Simulation summary

BAlP2 in P3m1
functional: DFT (LDA)
V/N: 15.5 Å3/atom

RhAsS in P213
functional: an optimally tuned hybrid (PBE-based, with a spin-orbit correction)
calculated direct–fundamental bandgap difference (optimally tuned hybrid functional): 0.33 eV

La2FeAlO6 in Fm-3m
functional: DFT-PBEsol
mean nearest-neighbour distance: 2.045 Å

CdMn2O3 in P-3m1
functional: r2SCAN+U
formation enthalpy: -1.74 eV per atom